formula  symmetry  method  result
Cu4Pd7Rh  P-1  r²SCAN  distance to the convex hull 55 meV atom⁻¹; atomization energy per atom 4.17 eV per atom; total density of states (TDOS) at E_F 0.92 per eV per atom; unenhanced Sommerfeld coefficient γ 26.2 mJ/(mol K²); density 11.04 g/cm³
Al3YZr5  P63/mcm  r²SCAN  distance to the convex hull 69 meV atom⁻¹; atomization energy per atom 5.15 eV per atom; total density of states (TDOS) at E_F 0.75 per eV per atom; unenhanced Sommerfeld coefficient γ 16.02 mJ/(mol K²); density 5.42 g/cm³
AsCoCr  P-62m  r²SCAN  distance to the convex hull 47 meV atom⁻¹; atomization energy per atom 3.92 eV per atom; total density of states (TDOS) at E_F 0.37 per eV per atom; unenhanced Sommerfeld coefficient γ 2.61 mJ/(mol K²); density 7.74 g/cm³
Au4MnPd15  P4/mmm  r²SCAN  distance to the convex hull 0.0 meV atom⁻¹; atomization energy per atom 4.05 eV per atom; total density of states (TDOS) at E_F 0.93 per eV per atom; unenhanced Sommerfeld coefficient γ 43.8 mJ/(mol K²); density 13.14 g/cm³; DFT+SOC formation energy -0.130 eV per atom
Ag4OF2  C2/m  r²SCAN  distance to the convex hull 52 meV atom⁻¹; atomization energy per atom 2.99 eV per atom; total density of states (TDOS) at E_F 0.05 per eV per atom; unenhanced Sommerfeld coefficient γ 0.84 mJ/(mol K²); density 8.06 g/cm³
Ni4Si3Th2Zn  P-4m2  r²SCAN  distance to the convex hull 0.0 meV atom⁻¹; atomization energy per atom 5.36 eV per atom; total density of states (TDOS) at E_F 0.65 per eV per atom; unenhanced Sommerfeld coefficient γ 15.3 mJ/(mol K²); density 8.91 g/cm³; DFT+SOC formation energy -0.764 eV per atom
NiRh2Sn4  R-3m  r²SCAN  distance to the convex hull 59 meV atom⁻¹; atomization energy per atom 4.41 eV per atom; total density of states (TDOS) at E_F 0.42 per eV per atom; unenhanced Sommerfeld coefficient γ 6.93 mJ/(mol K²); density 8.99 g/cm³; DFT+SOC formation energy -0.318 eV per atom
CuPdZr  I4mm  r²SCAN  distance to the convex hull 5 meV atom⁻¹; atomization energy per atom 5.07 eV per atom; total density of states (TDOS) at E_F 0.45 per eV per atom; unenhanced Sommerfeld coefficient γ 3.15 mJ/(mol K²); density 8.87 g/cm³